Calculated properties

crystal, symmetry, functional, width of the hyperbolic range of photon energy [eV], chroma C*, lightness L*, redness a*, yellowness b*, least plasma energy over polarisations [eV]
ordered Mg₀.₅Cd₀.₅, "Pm-3m, no. 221", DFT (r2SCAN), 0.00, 3, 94, -3, 0.0, 8.55
vanadium molybdenum arsenide VMoAs₂, "Pmc2₁, no. 26", DFT (r2SCAN), 0.00, 5, 74.5, 3, 4, 0.94
Sr-Ir-In compound SrIrIn₅, "P4/mmm, no. 123", DFT (r2SCAN), 0.00, 2, 83, 0.00, 2, 4.53
CaLa₂PdAu₅In₃, "I-4m2, no. 119", DFT (r2SCAN), 0.00, 26, 85, -1, 26, 4.81
A15 Nb₃Te, -, DFT (r2SCAN), 0.00, 5, 83, -2, 5, 4.58
lanthanum yttrium nickel arsenide LaYNi₄As₄, "P4/mmm, no. 123", DFT (r2SCAN), 0.00, 7, 73, 6, 5, 4.11